Compound; Space group; Theory; Compression modulus [GPa]
ZnInGaTe₂Se₂; C2; r2SCAN+rVV10; 38